Computed values

r2SCAN, of the electrons alone, at long wavelengths gives CsTa(PO4)2 (No. 12) a refractive index of 1.669 and an optical birefringence of 0.089.
HSE06 hybrid DFT gives LaTh2O4N (R3m) a computed bandgap energy of 4.13 eV.